First-principles data

Compound & Symmetry & System & Method & Remark & Result \\
\hline
black As & - & electrons as charge carriers & r2SCAN with spin–orbit coupling & The undoped crystal's own electrons and holes change the coefficient by 10 μV/K or more up to 10¹⁸ per cm³ at 300 K, up to 10¹⁹ at 600 K and up to 10²⁰ at 900 K, and the second set's often at heavier doping and lower temperature too. Those values hang on the gap, and on giving electrons and holes the same relaxation time. r2SCAN usually makes a gap too narrow. HSE06 gives these bands a gap of 0.28 eV & thermopower at 600 K for a doping level of 1e+18 cm⁻³ -63 μV/K; thermopower at 600 K for a doping level of 1e+19 cm⁻³ -128 μV/K; thermopower at 600 K for a doping level of 1e+20 cm⁻³ -123 μV/K; thermopower at 600 K for a doping level of 1e+21 cm⁻³ -73 μV/K \\
AuLaGe & P6_3mc & holes & r2SCAN with spin–orbit coupling & The undoped crystal's own electrons and holes change the coefficient by 10 μV/K or more up to 10²⁰ per cm³ at 300 K, up to 10²⁰ at 600 K and up to 10²¹ at 900 K, and the second set's often at heavier doping and lower temperature too. Those values, of which some even have their sign reversed, hang on the overlap, and on giving electrons and holes the same relaxation time. r2SCAN can close a real gap & thermopower at 600 K for a doping level of 1e+21 cm⁻³ 20 μV/K \\
MgBiO2F & P4mm & holes & HSE06 with spin–orbit coupling & - & thermopower at 600 K for a doping level of 1e+18 cm⁻³ 796 μV/K; thermopower at 600 K for a doping level of 1e+19 cm⁻³ 598 μV/K; thermopower at 600 K for a doping level of 1e+20 cm⁻³ 400 μV/K; thermopower at 600 K for a doping level of 1e+21 cm⁻³ 208 μV/K \\
double perovskite UCaSr2O6 & - & electrons as charge carriers & HSE06 with spin–orbit coupling & The electrons are so heavy that they may hop rather than move in bands, which the calculation assumes & thermopower at 600 K for a doping level of 1e+18 cm⁻³ -808 μV/K; thermopower at 600 K for a doping level of 1e+19 cm⁻³ -609 μV/K; thermopower at 600 K for a doping level of 1e+20 cm⁻³ -410 μV/K; thermopower at 600 K for a doping level of 1e+21 cm⁻³ -206 μV/K \\
CaZnGe & P63/mmc & electrons & r2SCAN with spin–orbit coupling & The undoped crystal's own electrons and holes change the coefficient by 10 μV/K or more up to 10²¹ per cm³ at 300 K, up to 10²¹ at 600 K and up to 10²¹ at 900 K, and the second set's often at heavier doping and lower temperature too. Those values hang on the overlap, and on giving electrons and holes the same relaxation time. r2SCAN can close a real gap. HSE06 gives these bands no gap & thermopower at 600 K for a doping level of 1e+18 cm⁻³ -28 μV/K; thermopower at 600 K for a doping level of 1e+19 cm⁻³ -30 μV/K; thermopower at 600 K for a doping level of 1e+20 cm⁻³ -46 μV/K; thermopower at 600 K for a doping level of 1e+21 cm⁻³ -96 μV/K \\
SnSrO3 & R-3c & electrons as charge carriers & HSE06 with spin–orbit coupling & - & thermopower at 600 K for a doping level of 1e+18 cm⁻³ -438 μV/K; thermopower at 600 K for a doping level of 1e+19 cm⁻³ -245 μV/K; thermopower at 600 K for a doping level of 1e+20 cm⁻³ -88 μV/K \\
Bi3SbTe6 & R-3m & holes & r2SCAN with spin–orbit coupling & The undoped crystal's own electrons and holes change the coefficient by 10 μV/K or more up to 10¹⁹ per cm³ at 300 K, up to 10²⁰ at 600 K and up to 10²⁰ at 900 K, and the second set's often at heavier doping and lower temperature too. Those values hang on the gap, and on giving electrons and holes the same relaxation time. r2SCAN usually makes a gap too narrow. HSE06 gives these bands a gap of 0.12 eV & thermopower at 600 K for a doping level of 1e+18 cm⁻³ 36 μV/K; thermopower at 600 K for a doping level of 1e+19 cm⁻³ 90 μV/K; thermopower at 600 K for a doping level of 1e+20 cm⁻³ 174 μV/K; thermopower at 600 K for a doping level of 1e+21 cm⁻³ 63 μV/K \\
triclinic TaBiO4 & - & electrons as charge carriers & HSE06 with spin–orbit coupling & - & thermopower at 600 K for a doping level of 1e+18 cm⁻³ -714 μV/K; thermopower at 600 K for a doping level of 1e+19 cm⁻³ -515 μV/K; thermopower at 600 K for a doping level of 1e+20 cm⁻³ -317 μV/K; thermopower at 600 K for a doping level of 1e+21 cm⁻³ -122 μV/K \\
Li2O2 & C2/m & electrons as charge carriers & HSE06 with spin–orbit coupling & - & thermopower at 600 K for a doping level of 1e+18 cm⁻³ -658 μV/K; thermopower at 600 K for a doping level of 1e+19 cm⁻³ -460 μV/K; thermopower at 600 K for a doping level of 1e+20 cm⁻³ -265 μV/K; thermopower at 600 K for a doping level of 1e+21 cm⁻³ -95 μV/K \\
Ca2GaNbO6 & C2/m & electrons & HSE06 with spin–orbit coupling & - & thermopower at 600 K for a doping level of 1e+18 cm⁻³ -702 μV/K; thermopower at 600 K for a doping level of 1e+19 cm⁻³ -505 μV/K; thermopower at 600 K for a doping level of 1e+20 cm⁻³ -314 μV/K; thermopower at 600 K for a doping level of 1e+21 cm⁻³ -156 μV/K \\
Bi6Sr4O19 & I23 & holes & r2SCAN with spin–orbit coupling & The undoped crystal's own electrons and holes change the coefficient by 10 μV/K or more up to 10¹⁹ per cm³ at 600 K and up to 10²⁰ at 900 K, and the second set's often at heavier doping and lower temperature too. Those values, of which some even have their sign reversed, hang on the gap, and on giving electrons and holes the same relaxation time. r2SCAN usually makes a gap too narrow. HSE06 gives these bands a gap of 1.57 eV; The holes are so heavy that they may hop rather than move in bands, which the calculation assumes & thermopower at 600 K for a doping level of 1e+18 cm⁻³ -574 μV/K; thermopower at 600 K for a doping level of 1e+19 cm⁻³ 439 μV/K; thermopower at 600 K for a doping level of 1e+20 cm⁻³ 417 μV/K; thermopower at 600 K for a doping level of 1e+21 cm⁻³ 214 μV/K \\
MgPSe2S & C2/m & holes & HSE06 with spin–orbit coupling & - & thermopower at 600 K for a doping level of 1e+18 cm⁻³ 657 μV/K; thermopower at 600 K for a doping level of 1e+19 cm⁻³ 459 μV/K; thermopower at 600 K for a doping level of 1e+20 cm⁻³ 263 μV/K; thermopower at 600 K for a doping level of 1e+21 cm⁻³ 85 μV/K \\